crystal & functional & remark & Allen–Feldman thermal conductivity κ$_{AF}$ at T = 600 K [W m⁻¹ K⁻¹] \\
\hline
a-In–Sn–Ge–Si–O (15.1 at.% In, 9.7 at.% Sn, 6.5 at.% Ge, 4.7 at.% Si and 64.2 at.% O) & r²SCAN+rVV10 & a learned potential made the glass; this method failed its lab check; its conductivities tend to be low & 0.783 \\